With r²SCAN+rVV10 shifted to the HSE06 gap, we obtain for Ba2NiZrS5 in Cmc21, #36 a theoretical excess of the optical onset over the energy gap of 0.32 eV, an optical absorption edge at 10 μm⁻¹ (direct transitions only) of 2.24 eV, an α_dir(589 nm) of 2.1 per μm and an ideal solar conversion efficiency of a 0.5 micron thick PV cell without phonon-assisted absorption of 23.3 %.
Calculations on Fr3AuS2 in R-3c, #167 with r²SCAN+rVV10 shifted to the HSE06 gap yield a theoretical excess of the optical onset over the energy gap of 0.69 eV, an optical absorption edge at 10 μm⁻¹ (direct transitions only) of 3.82 eV, an α_dir(589 nm) of 0.00 per μm and an ideal solar conversion efficiency of a 0.5 micron thick PV cell without phonon-assisted absorption of 2.3 %.
Calculations on Ca2MnTe3 in Cmcm, #63 with r²SCAN+rVV10 shifted to the HSE06 gap yield a theoretical excess of the optical onset over the energy gap of 0.53 eV, an optical absorption edge at 10 μm⁻¹ (direct transitions only) of 2.81 eV, an α_dir(589 nm) of 0.00 per μm and an ideal solar conversion efficiency of a 0.5 micron thick PV cell without phonon-assisted absorption of 8.5 %.
With r²SCAN+rVV10 shifted to the HSE06 gap, we obtain for AcGaSe3 in C2/m a theoretical excess of the optical onset over the energy gap of 0.41 eV, an optical absorption edge at 10 μm⁻¹ (direct transitions only) of 3.31 eV, an α_dir(589 nm) of 0.00 per μm and an ideal solar conversion efficiency of a 0.5 micron thick PV cell without phonon-assisted absorption of 9.4 %.
Calculations on GdInTeSe in R3m with r²SCAN+rVV10 shifted to the HSE06 gap yield a theoretical excess of the optical onset over the energy gap of 0.92 eV, an optical absorption edge at 10 μm⁻¹ (direct transitions only) of 2.34 eV, an α_dir(589 nm) of 6.4 per μm and an ideal solar conversion efficiency of a 0.5 micron thick PV cell without phonon-assisted absorption of 11.7 %.
Calculations on BaCaAsF in P4/nmm with r²SCAN+rVV10 shifted to the HSE06 gap yield a theoretical excess of the optical onset over the energy gap of 0.25 eV, an optical absorption edge at 10 μm⁻¹ (direct transitions only) of 2.76 eV, an α_dir(589 nm) of 0.00 per μm and an ideal solar conversion efficiency of a 0.5 micron thick PV cell without phonon-assisted absorption of 12.1 %.
With r²SCAN shifted to the HSE06 gap, we obtain for Rb3BiPu2O9 in P3m1, #156 a theoretical excess of the optical onset over the energy gap of 0.26 eV, an optical absorption edge at 10 μm⁻¹ (direct transitions only) of 2.69 eV, an α_dir(589 nm) of 0.00 per μm and an ideal solar conversion efficiency of a 0.5 micron thick PV cell without phonon-assisted absorption of 11.7 %.
With r²SCAN+rVV10 shifted to the HSE06 gap, we obtain for Rb3YNp2Se6 in C2/m, #12 a theoretical excess of the optical onset over the energy gap of 0.27 eV, an optical absorption edge at 10 μm⁻¹ (direct transitions only) of 2.30 eV, an α_dir(589 nm) of 6.1 per μm and an ideal solar conversion efficiency of a 0.5 micron thick PV cell without phonon-assisted absorption of 20.1 %.